Computed values

hexagonal Ca3Si4 in P6_3/m, No. 176 was studied in diffusion Monte Carlo on cohesion (with LDA's fixed nodes, against r2SCAN), where its ΔE_coh (DMC − DFT) equals -0.29 eV atom⁻¹.
Within diffusion Monte Carlo on cohesion (with LDA's fixed nodes, against r2SCAN+rVV10), Sc2SeS2 in C2/m is found to have a ΔE_coh (DMC − DFT) of -0.31 eV atom⁻¹.
Na2Te4O9 in P-1 was studied in diffusion Monte Carlo on cohesion (with LDA's fixed nodes, against r2SCAN), where its ΔE_coh (DMC − DFT) equals -0.13 eV atom⁻¹.